First-principles data

CaPdGe [P6<sub>3</sub>/mmc] by MACE-MPA-0 (machine-learned potential) -> volume of the unit cell (Z = 2) 129.2 Å³
LaMgPd [P-62m] by r2SCAN meta-GGA -> volume of the unit cell (9 atoms) 216.4 Å³
Hf2TiCN2 [Imm2] by r2SCAN meta-GGA -> volume of the unit cell 134.5 Å³, number of atoms in the cell 12
Ag<sub>2</sub>GaO<sub>4</sub> [I4<sub>1</sub>/a] by r2SCAN meta-GGA -> volume of the unit cell (Z = 4) 322.2 Å³
LiAlS2 [I-42d] by rSCAN -> volume of the unit cell (Z = 4) 316.1 Å³, volume per atom 19.76 Å³
Fr5Cl2I3 [C2/m] by GGA-PBEsol -> volume of the unit cell (20 atoms) 1038 Å³
rutile CrO<sub>2</sub> [P4<sub>2</sub>/mnm] by LAK -> volume of the unit cell (Z = 2) 58.14 Å³
double perovskite Ba<sub>2</sub>ZnMoO<sub>6</sub> by GGA-PBEsol -> volume of the unit cell (40 atoms) 526.4 Å³, volume per atom 13.16 Å³
pyrite-type PtAs<sub>2</sub> by GGA-PBE -> volume of the unit cell (12 atoms) 222.5 Å³, volume per atom 18.54 Å³
cubic perovskite PbSnO<sub>3</sub> [Pm-3m] by GGA-PBEsol -> volume of the unit cell (Z = 1) 67.69 Å³
La<sub>6</sub>Ga<sub>2</sub>ON [Fm-3m] by r2SCAN+rVV10 -> volume of the unit cell (Z = 4) 1009 Å³
YSc<sub>2</sub>In<sub>2</sub>N<sub>5</sub> [Immm] by r2SCAN meta-GGA -> volume of the unit cell 251.3 Å³, number of formula units Z 2, volume per atom 12.56 Å³
SC16 GaAs [Pa-3] by GGA-PBE -> volume of the unit cell 353.2 Å³, number of atoms in the cell 16
IrSb<sub>2</sub>C<sub>3</sub>O<sub>3</sub>F<sub>13</sub> [P-1] by r2SCAN+rVV10 -> volume of the unit cell (Z = 2) 660.4 Å³
Mg<sub>2</sub>HgF<sub>6</sub> [Pbcn] by r2SCAN meta-GGA -> volume of the unit cell (Z = 4) 438.1 Å³, volume per atom 12.17 Å³
HfTi2TaSi4 [Pmmm] by GGA-PBE -> volume of the unit cell 126.0 Å³, number of atoms in the cell 8
Sc6MoO12 [R-3] by r2SCAN meta-GGA -> volume of the unit cell (hexagonal axes) 644.1 Å³, number of formula units Z 3
NdThRu<sub>3</sub>Si<sub>3</sub> [P4/nmm] by r2SCAN meta-GGA -> volume of the unit cell (Z = 2) 294.7 Å³
ilmenite CdSnO<sub>3</sub> by r2SCAN meta-GGA -> volume of the unit cell (hexagonal axes) 390.0 Å³, number of atoms in the cell 30, volume per atom 13.00 Å³
TiNi<sub>2</sub>Cu [P4/mmm] by r2SCAN meta-GGA -> volume of the unit cell (Z = 1) 48.00 Å³
Ru<sub>3</sub>Co<sub>5</sub> [Cmmm] by PET-OMat-S (machine-learned potential) -> volume of the unit cell (16 atoms) 188.7 Å³, volume per atom 11.80 Å³
MgB<sub>2</sub>O<sub>4</sub> [P2<sub>1</sub>/c] by r2SCAN meta-GGA -> volume of the unit cell (Z = 8) 444.1 Å³
HfNb<sub>3</sub>C<sub>4</sub> [R-3m] by r2SCAN meta-GGA -> volume of the unit cell (hexagonal axes, Z = 3) 277.0 Å³
Ga4Si2TeSe [I-4] by r2SCAN meta-GGA -> volume of the unit cell 391.0 Å³, number of formula units Z 2, volume per atom 24.44 Å³